First-principles data

Within r²SCAN with HSE06 band edges, a substitutional S impurity at the O site in ScO₂ (space group C2/m) (lattice site 4i, frac. coords [0.4, 0, 0.55]) is found to have a transition level above valence band (+2/0) of 1.50 eV and a transition level below conduction band (+2/0) of 3.82 eV. Within DD-RSH-CAM, interstitial H in Bi3B5O12 (space group Pnma) is found to have a transition level above valence band (+1/-1) of 4.21 eV and a transition level below conduction band (+1/-1) of 1.70 eV. A substitutional Ba impurity at the Cs site in Cs₂LiAl₃F₁₂ (space group R-3m) was studied in r²SCAN with HSE06 band edges, where its transition level above valence band (+1/0) equals 8.65 eV and its transition level below conduction band (+1/0) equals 0.96 eV. N in an interstitial position paired with H in an interstitial position in monoclinic HfO₂ was studied in r2SCAN meta-GGA (remark: H_i–N_i can rearrange into a lower defect), where its transition level above valence band (+4/+3) equals 0.05 eV, its transition level above valence band (+3/+2) equals 1.02 eV and its transition level above valence band (+2/0) equals 1.26 eV.